Simulation summary

- CdPSe3 (R-3, no. 148): PET-OMAD-S+D3(BJ) (machine-learned potential) volume of the unit cell (hexagonal axes) 673.9 Å³, number of formula units Z 6
- Bi2Se3 (R-3c, no. 167): r2SCAN+rVV10 volume of the unit cell (hexagonal axes, Z = 6) 928.5 Å³, volume per atom 30.95 Å³